First-principles data

## ordered Cd0.5Hg0.5Se (space group No. 115), under 8 GPa pressure
Stillinger-Weber (force field) results
remark: without LO-TO splitting
highest-frequency Γ mode without LO–TO splitting: 280 cm^-1

## Al4Co5Fe (space group No. 123), under 5 GPa pressure
r2SCAN results
cell volume per atom: 11.1 A^3/atom

## Cs2Hg3S8Sn2 (space group No. 2)
r2SCAN+rVV10 results
band-gap shift per unit pressure: -9.6 meV/GPa
calculated V(dE_g/dV): 0.19 eV
calculated V(∂Eg^dir/∂V): -0.40 eV
inverse volume compressibility: 20.4 GPa

## Hg2Mg (space group No. 139)
r2SCAN results
absorptive part of the interband relative permittivity at 0.5 eV: 50
absorptive part of the interband relative permittivity at 0.75 eV: 41
absorptive part of the interband relative permittivity at 1 eV: 50
absorptive part of the interband relative permittivity at 1.25 eV: 50
absorptive part of the interband relative permittivity at 1.5 eV: 47
absorptive part of the interband relative permittivity at 2 eV: 24

## Sr3Rh4Sb4 (space group Immm)
r2SCAN results
K0: 78 GPa

## MoO3(100)/rhombohedral BaTiO3(11-20) heterostructure
r2SCAN+rVV10 with HSE06 band edges results
valence band offset Ev(MoO3) − Ev(BaTiO3): -2.17 eV
conduction band offset Ec(MoO3) − Ec(BaTiO3): -2.63 eV

## AsSbTe3 (space group No. 12), hole transport
r2SCAN with spin–orbit coupling results
remark: The undoped crystal's own electrons and holes change the coefficient by 10 μV/K or more up to 10¹⁸ per cm³ at 300 K, up to 10¹⁹ at 600 K and up to 10²⁰ at 900 K, and the second set's often at heavier doping and lower temperature too. Those values, of which some even have their sign reversed, hang on the gap, and on giving electrons and holes the same relaxation time. r2SCAN usually makes a gap too narrow. HSE06 gives these bands a gap of 0.35 eV
thermopower S with 1e+18 carriers/cm³ at 900 K: -61 μV K⁻¹
thermopower S with 1e+19 carriers/cm³ at 900 K: -29 μV K⁻¹
thermopower S with 1e+20 carriers/cm³ at 900 K: 171 μV K⁻¹
thermopower S with 1e+21 carriers/cm³ at 900 K: 129 μV K⁻¹

## Pb3ZnSTe3 (space group Amm2)
PBEsol results
remark: doubtful
hole effective mass mh* harmonically averaged over directions: 0.282 mₑ